Computed values

Task: estimate the DFT (r2SCAN) result for Nd<sub>2</sub>B<sub>5</sub> (C2/c).
Answer: modulus of rigidity 76.3 GPa, E-modulus 189 GPa, Poisson ratio 0.24, density ρ 5.94 g/cm^3, bulk modulus −V(∂P/∂V) 119 GPa and universal anisotropy 2.8